First-principles data

Task: estimate the HSE06+D3(BJ) result for a freestanding sheet of scandium tantalate (#10) (1L nanosheet).
Answer: surface ionization energy 9.1 eV

Task: estimate the HSE06 hybrid DFT result for F$_{O}$ in amorphous LaAlO$_{3}$ (site-to-site average) (remark: this method missed its lab check; a learned potential made the glass; only 2 of 6 sites gave a value).
Answer: vertical level above valence band (charge 0 to +1) 2.90 eV and vertical level below conduction band (charge 0 to +1) 2.35 eV

Q: What does r2SCAN meta-GGA give for Al2 Fe1 Mn1 (#65)?
A: The states at the Fermi level is 0.38 per eV per atom.

Q: What does r2SCAN meta-GGA give for Ca1 Hf4 O12 Sr3 (#6)?
A: The energy above hull is 8 meV/atom, the cohesive energy is 6.99 eV/atom, the density is 7.48 g/cm³ and the formation energy with spin-orbit coupling is -3.642 eV/atom.

Q: What does DFT (PBEsol) give for Be2 Se3 Zn1 (#9) ((001) biaxial strain, ε$_{∥}$ = +3.6%, ε$_{⊥}$ = 0)?
A: The energy relative to the unstrained cell is 25.72 meV/atom and the mean in-plane stress, positive in tension is 5.697 GPa.

Q: What does r2SCAN meta-GGA give for Hf6Sb2As (P-62m)?
A: The volume is 21 Å³ per atom.

Q: What does r2SCAN+rVV10 with HSE06 band edges give for K vacancy in K4ZnAs2 (R-3m) (site 6c at 0 0 0.21) (remark: further charges may be stable)?
A: The unpaired electrons (charge 0) is 1 and the unpaired electrons (charge -1) is 0.00.

Task: estimate the RPA+ on HSE06's orbitals result for Ca migration by the interstitial mechanism in InGaZnO4 (ordered crystalline, charge +2) (remark: this method missed its lab check).
Answer: migration barrier (along [0 1 0]) 1.43 eV

Task: estimate the r2SCAN meta-GGA result for an isolated Cu solute atom in Li1 Na7 (#129).
Answer: heat of solution of Cu 0.65 eV, heat of solution of Cu at saturation 0.72 eV, change of volume by one atom of Cu -26.7 Å³ and excess of the heat at saturation over that from the element 0.07 eV

Task: estimate the r2SCAN+rVV10 result for Ca3 P1 Sb1 (#62).
Answer: electrons per atom (filled shells, Sb 5s) 1.8, band centre from the valence band top (filled shells, Sb 5s) -8.00 eV, electrons per atom (filled shells, Sb 5p) 4.9, band centre from the valence band top (filled shells, Sb 5p) -1.07 eV, electrons per atom (filled shells, P 3p) 5.0 and band centre from the valence band top (filled shells, P 3p) -1.37 eV

Q: What does r2SCAN+rVV10 give for C16H10ClCuN5O (P-1)?
A: The energy above hull is 311 meV/atom, the cohesive energy is 5.25 eV/atom and the density is 1.85 g/cm³.

Q: What does HSE06 hybrid DFT give for K$_{i}$ in amorphous La$_{2}$O$_{3}$ (remark: this method failed its lab check; a learned potential made the glass; the carrier often lies away from the defect)?
A: The standard deviation over sites of the transition level above valence band (+1/0) is 0.14 eV.

Task: estimate the r2SCAN meta-GGA result for Ge4 La2 Pd1 Pt3 (#115).
Answer: colour CIELAB (L*) 73, colour CIELAB (a*) 6, colour CIELAB (b*) 3 and colour CIELAB (C*) 7

Q: What does CHGNet 0.3.0 (machine-learned potential) give for La4As2SSe2 (C2/m) (+1% uniaxial strain along [010])?
A: The volume is 30 Å³ per atom.

Q: What does r2SCAN meta-GGA give for Cu1 O4 Sc2 (#130) (remark: not the ground state)?
A: The lowest optical phonon at the zone centre (negative if imaginary) is 135.6 cm⁻¹.

Q: What does r2SCAN meta-GGA give for BiSc4N3 (P63/mmc)?
A: The electrons per atom (filled shells, N 2p) is 4.2 and the band centre from the Fermi level (filled shells, N 2p) is -4.29 eV.

Q: What does r2SCAN meta-GGA give for As2 Ca2 Rh1 (#12)?
A: The elastic constant (C44) is 35.1 GPa, the elastic constant (C55) is 36.7 GPa, the elastic constant (C66) is 46.1 GPa, the elastic constant (C15) is 0.0 GPa, the elastic constant (C25) is -1.2 GPa and the elastic constant (C35) is 8.9 GPa.

Task: estimate the r2SCAN meta-GGA result for Al (P-62m).
Answer: absorption of a small sphere in water (400 to 700 nm) 1.8 μm²/μm³ and absorption of a small sphere in water (700 to 1350 nm) 0.45 μm²/μm³

Task: estimate the r2SCAN meta-GGA result for hole self-trapping in BaCl$_{2}$·H$_{2}$O (#62).
Answer: trapping energy 1.04 eV, level above valence band 3.03 eV, distortion energy 1.99 eV and hopping barrier 0.35 eV

Q: What does r2SCAN+U give for the (110) surface of α-NiMoO4 (C2/m) (ending in half a plane of O over Mo, from the bulk band edges)?
A: The surface electron affinity is 4.8 eV.

Q: What does r2SCAN+U give for Ac1 La2 O8 Pu1 (#10)?
A: The net moment is 0.1 μB per atom.

Q: What does PBEsol+SOC give for Co1 Ni1 Pt2 (#123)?
A: The net moment is 0.8 μB per atom.

Experiment gives Na2CO3 (C2/m) a refractive index of 1.535 (powder).
Task: estimate the r2SCAN shifted to the HSE06 gap result for Na2CO3 (C2/m).
Answer: refractive index at 589 nm (at 37° from c) 1.43, refractive index at 589 nm (along b) 1.58 and refractive index at 589 nm (at 24° from a) 1.59

Q: What does r2SCAN+D3(BJ)-ATM give for Br6 K2 V1 (0 0 1) (#12) (5.9 Å thin film)?
A: The net moment is 0.1 μB per atom.

Task: estimate the r2SCAN with HSE06 band edges result for V$_{O}$ in B1 Co1 O3 (#167).
Answer: transition level above valence band (+2/+1) 0.36 eV, transition level below conduction band (+2/+1) 2.90 eV, transition level above valence band (+1/0) 2.35 eV, transition level below conduction band (+1/0) 0.91 eV, transition level above valence band (0/-1) 2.37 eV and transition level below conduction band (0/-1) 0.90 eV

Task: estimate the r2SCAN+rVV10 result for Pd1 Se6 V2 (#12).
Answer: energy of formation -0.6 eV per atom

Q: What does optB88-vdW give for C4H16Cl6N2Pt (Immm) (at 4 GPa)?
A: The computed band gap is 2.0 eV.

Task: estimate the HSE06 + SOC result for n-type carriers in Al2 O4 Sn1 (#40).
Answer: highest power factor over relaxation time (300 K) 13 ×10¹⁰ W/(m K² s), highest power factor over relaxation time (600 K) 31 ×10¹⁰ W/(m K² s) and highest power factor over relaxation time (900 K) 44 ×10¹⁰ W/(m K² s)

Task: estimate the r2SCAN meta-GGA result for Ga2 La1 Rh2 Sc1 (#164).
Answer: quadrupole coupling size (Ga) 8.35 MHz and highest NQR line (Ga) 4.18 MHz

Q: What does r2SCAN meta-GGA give for Nb2 Ni3 Pt3 (#155)?
A: The energy of formation is -0.5 eV per atom.

Q: What does r2SCAN + SOC give for electrons in ErAgSn (P63mc) (remark: The undoped crystal's own electrons and holes change the coefficient by 10 μV/K or more up to 10²¹ per cm³ at 300 K, up to 10²¹ at 600 K and up to 10²¹ at 900 K, and the second set's often at heavier doping and lower temperature too. Those values hang on the overlap, and on giving electrons and holes the same relaxation time. r2SCAN can close a real gap. In the DFT code and without spin-orbit coupling, HSE06 gives these bands no gap)?
A: The Seebeck coefficient at 600 K (doping 1e+18 per cm³) is -25 μV/K, the Seebeck coefficient at 600 K (doping 1e+19 per cm³) is -25 μV/K, the Seebeck coefficient at 600 K (doping 1e+20 per cm³) is -26 μV/K and the Seebeck coefficient at 600 K (doping 1e+21 per cm³) is -25 μV/K.

Q: What does r2SCAN meta-GGA give for Ba1 In2 O4 (#11)?
A: The elastic constant (C11) is 238 GPa, the elastic constant (C12) is 62.7 GPa, the elastic constant (C13) is 61.0 GPa, the elastic constant (C22) is 167 GPa, the elastic constant (C23) is 82.5 GPa and the elastic constant (C33) is 180 GPa.